DFT results

r2SCAN+U run on K6MnF8 in Fm-3m, #225 finished: electron effective mass = 0.63 m_e
DFT-r2SCAN run on Sm2Sn2O7 in Fd-3m finished: electron effective mass = 0.36 m_e
DFT-r2SCAN run on Sc3IrO6 in R-3, #148, (0001)-plane biaxial strain: +0.5% (remark: doubtful) finished: electron effective mass = 2.52 m_e
r2SCAN+rVV10 run on KGaTe2 in C2/c finished: electron effective mass = 0.43 m_e
LAK run on CsPbSb in P6_3mc, #186 finished: electron effective mass = 0.37 m_e
DFT-r2SCAN run on TaVO5 in Pnma, #62 finished: electron effective mass = 0.78 m_e
r2SCAN+rVV10 run on NaY2PaS6 in R3 finished: electron effective mass = 25.00 m_e
r2SCAN+rVV10 run on C17H12BrFN2O2 in P-1, #2 finished: electron effective mass = 4.10 m_e
r2SCAN+rVV10 run on C17H14CuN3S in P-1, #2 finished: electron effective mass = 13.00 m_e
DFT-r2SCAN run on Na2RhF5 in Cmcm, #63 finished: electron effective mass = 0.79 m_e
r2SCAN+D4 run on Bi3O4I in P4/mmm, #123 finished: electron effective mass = 0.24 m_e
r2SCAN+D3(BJ)-ATM+SOC run on ordered Sn0.25Ge0.75S2 in C2/m, #12 (remark: doubtful) finished: electron effective mass = 0.43 m_e
DFT (LDA) run on Sn2Ta2O7 in C2/m, #12 finished: electron effective mass = 1.36 m_e
r2SCAN+rVV10 run on C14H12Br4 in P-1 finished: electron effective mass = 1.10 m_e
DFT-r2SCAN run on SrGa2O4 in P2_1, #4 finished: electron effective mass = 0.37 m_e
mBEEF run on ordered Cs0.5Rb0.5YSe2 in P-6m2, #187 finished: electron effective mass = 0.57 m_e
r2SCAN+U run on MgV4O9 in P4/n, #85 finished: electron effective mass = 13.00 m_e
DFT (LDA) run on BaPbBO3Br in P3, #143 finished: electron effective mass = 1.26 m_e
r2SCAN+rVV10 run on Ba3CaU2S9 in P-3m1, #164 finished: electron effective mass = 4.10 m_e
N12 run on SrTeO4 in R-3m, #166 finished: electron effective mass = 0.47 m_e
TASK run on Ag4TiS4 in I-42m, #121 finished: electron effective mass = 1.90 m_e
DFT-PBEsol run on Ca2MgV2O8 in R-3m finished: electron effective mass = 2.09 m_e
DFT-r2SCAN run on Ag3Mg2USe6 in C2/m finished: electron effective mass = 2.50 m_e
r2SCAN+rVV10 run on Na3Ca2EuBiSb2 in Amm2, #38 finished: electron effective mass = 0.25 m_e
r2SCAN+rVV10 run on C16H16CuN2S4 in P2_1/c, #14 finished: electron effective mass = 16.00 m_e
DFT-r2SCAN run on Al3GaP3Sb in Amm2 finished: electron effective mass = 0.31 m_e
DFT-r2SCAN run on ZnWO4 in P2/c finished: electron effective mass = 1.42 m_e
r2SCAN+rVV10 run on AuCl5 in Cmcm finished: electron effective mass = 0.56 m_e
r2SCAN+rVV10 run on C3H4CdIN3S in P21/c finished: electron effective mass = 3.80 m_e
r2SCAN+rVV10 run on Cs2NaYI6 in Fm-3m, #225 finished: electron effective mass = 1.40 m_e
r2SCAN+rVV10 run on C18H22I2N2O7 in C2 finished: electron effective mass = 6.90 m_e
r2SCAN+D3(BJ)-ATM run on C16H6F4N2O2 in P21/c, at 6 GPa (remark: doubtful) finished: electron effective mass = 3.91 m_e